DFT results

| Compound | Symmetry | Method | Result |
|---|---|---|---|
| KCr(C2O4)2·2H2O | C2/m | r²SCAN+U+rVV10 | unit cell volume (Z = 2) 450.8 Å³; volume per atom 11.27 Å³ |
| P$_{3}$Sb | Pm, no. 6 | PET-OMAD-S (machine-learned potential) | unit cell volume 80.98 Å³; number of formula units Z 1 |